DFT results

ensemble Monte Carlo (on r2SCAN's valleys corrected by HSE06) predicts that MgSnP2 in I-42d, tetragonal (bands: hse06, direction: fastest, kelvin: 300, field: 20, length: 50) has an electron v_d,max of 1.40 10⁷ cm/s, a relative decrease in electron velocity between the peak-velocity field and twice that field of 28 %, a drift velocity of electrons in an electric field of 20 kV/cm of 1.39 10⁷ cm/s and an average electron velocity over the first 50 nm at 20 kV/cm of 1.18 10⁷ cm/s.